{"formula": "Cs₂Hg₂MnCl₄ (cesium mercury manganese chloride)", "sg": "I4/mmm, no. 139", "xc": "r2SCAN+rVV10", "unit cell volume [Å³]": 537.1, "number of formula units Z": 2}
{"formula": "MnGe₂Se₄", "sg": "Ama2, no. 40", "xc": "DFT (r2SCAN)", "volume of the conventional unit cell (Z = 4) [Å³]": 706.7}
{"formula": "hexagonal CoMnGe", "sg": "P6₃/mmc, no. 194", "xc": "DFT (PBE)", "volume of the conventional unit cell (6 atoms) [Å³]": 73.88}
{"formula": "PbZn₂Te₃ (lead zinc telluride)", "sg": "Imm2, no. 44", "xc": "DFT (r2SCAN)", "volume of the conventional unit cell [Å³]": 406.5, "number of atoms in the cell": 12, "volume per atom [Å³]": 33.88}
{"formula": "KNaZnO₂ (potassium sodium zinc oxide)", "sg": "C2/c, no. 15", "xc": "DFT (r2SCAN)", "cell volume (20 atoms) [Å³]": 298.6}
{"formula": "Al2N", "sg": "Pc", "xc": "DFT (r2SCAN)", "unit cell volume (Z = 26) [Å³]": 974.2}
{"formula": "V₂Zr₂CN₃", "sg": "Cmmm, no. 65", "xc": "r2SCAN+rVV10", "cell volume V (Z = 2) [Å³]": 171.5}
{"formula": "hcp iridium", "xc": "GFN1-xTB (tight binding)", "volume of the conventional unit cell [Å³]": 30.83, "number of atoms in the cell": 2}
{"formula": "PbBi2O6", "sg": "P-31m", "xc": "hybrid DFT (HSE06)", "conventional cell volume (9 atoms) [Å³]": 144.5, "volume per atom [Å³]": 16.06}
{"formula": "PdPt₆Zn₂ intermetallic", "sg": "C2/m, no. 12", "xc": "DFT (r2SCAN)", "unit-cell volume [Å³]": 267.7, "number of formula units Z": 2}
{"formula": "CoPt₃ intermetallic", "sg": "C2/m, no. 12", "xc": "DFT (r2SCAN)", "unit-cell volume [Å³]": 115.8, "number of atoms in the cell": 8, "volume per atom [Å³]": 14.47}
{"formula": "LuCsSiS₄", "sg": "C2/m, no. 12", "xc": "HSEsol", "volume of the conventional unit cell [Å³]": 774.5, "number of atoms in the cell": 28}